Computed values

Task: estimate the HSE06 hybrid DFT result for Fr$_3$KCd$_2$F$_9$ in #164.
Answer: maximum absolute local magnetic moment on F (atomic-sphere integration) 0.11 μB and maximum absolute local magnetic moment on Cd (atomic-sphere integration) 0.10 μB

Task: estimate the r2SCAN meta-GGA result for Sc$_3$Co$_7$Zn$_2$ in #166.
Answer: distance between nearest cobalt atoms 2.42 Å, distance between the nearest cobalt and zinc atoms 2.49 Å, distance between the nearest scandium and cobalt atoms 2.78 Å and distance between the nearest scandium and zinc atoms 2.81 Å

Task: estimate the r2SCAN meta-GGA result for TiPdSn in #194.
Answer: D$_{calc}$ 8.646 g/cm3, average nearest-neighbour interatomic distance 2.725 Å, unit-cell parameter a 4.582 Å, c lattice constant 5.768 Å and average of the 11 shortest interatomic distances from the Sn site 2.889 Å

Q: What does r2SCAN meta-GGA give for Sn in I4/mmm?
A: The D$_{calc}$ is 5.263 g/cm3, the average nearest-neighbour interatomic distance is 2.834 Å, the unit-cell parameter a is 8.027 Å, the c lattice constant is 4.650 Å and the average of the 4 shortest interatomic distances from the Sn site is 2.851 Å.
In experiments on Sn (β (white, tetragonal), I41/amd), the density is 7.298 g/cm³.